First-principles data

We ran DFT-PBEsol on MgTa₄Rh₅ [P4/mmm, tetragonal] and found that its volume of the conventional unit cell (Z = 1) is 152.9 Å³.
We ran r²SCAN+SOC on TaNb₂Mo₃ [Amm2, orthorhombic] and found that its volume of the conventional unit cell (12 atoms) is 200.3 Å³.
When LiNi3Cu3Sn [Amm2] is calculated with MACE-MPA-0 (machine-learned potential), the volume of the conventional unit cell is 202.4 Å³, the number of formula units Z is 2 and the volume per atom is 12.65 Å³.
When LiAg2 [P-3m1] is calculated with optB88-vdW, the volume of the conventional unit cell is 51.26 Å³, the number of atoms in the cell is 3 and the volume per atom is 17.09 Å³.
When Mo2AsP [P-6m2] is calculated with PET-OMAD-S (machine-learned potential), the volume of the conventional unit cell is 59.48 Å³ and the number of formula units Z is 1.
When Na14Cd3Sb4O20 [P-1] is calculated with DFT-r2SCAN, the volume of the conventional unit cell (41 atoms) is 504.3 Å³ and the volume per atom is 12.30 Å³.
We ran PET-OMAD-S (machine-learned potential) on Ti2NBr [P-6m2] and found that its volume of the conventional unit cell (Z = 1) is 52.91 Å³ and its volume per atom is 13.23 Å³.
When Ba3Rh2Sn3 [Cmcm] is calculated with DFT-r2SCAN, the volume of the conventional unit cell (32 atoms) is 966.4 Å³.
When NbP [P6̄m2, hexagonal] is calculated with DFT-PBE, the volume of the conventional unit cell is 32.05 Å³, the number of formula units Z is 1 and the volume per atom is 16.03 Å³.
When Cu [Im3̄m, cubic] is calculated with SevenNet-l3i5 (machine-learned potential), the volume of the conventional unit cell (2 atoms) is 23.72 Å³.
When anyuiite (AuPb₂) is calculated with DFT-PBE, the volume of the conventional unit cell (12 atoms) is 322.9 Å³ and the volume per atom is 26.91 Å³.
We ran MACE-MPA-0 (machine-learned potential) on Ba2SnPbO6 [I4/mmm] and found that its volume of the conventional unit cell is 310.4 Å³ and its number of atoms in the cell is 20.
When ZrTaSe₄ [P2/m, monoclinic] is calculated with DFT-r2SCAN, the volume of the conventional unit cell is 149.0 Å³ and the number of formula units Z is 1.
We ran TM on RbCdIrBr₄Cl₂ [C2, monoclinic] and found that its volume of the conventional unit cell (18 atoms) is 577.5 Å³.
We ran DFT-r2SCAN on ZnAuSb [P63mc] and found that its volume of the conventional unit cell is 130.5 Å³ and its number of atoms in the cell is 6.
We ran PET-OMat-S (machine-learned potential) on Li3VF6 [R-3] and found that its volume of the conventional unit cell (hexagonal axes) is 663.3 Å³ and its number of formula units Z is 6.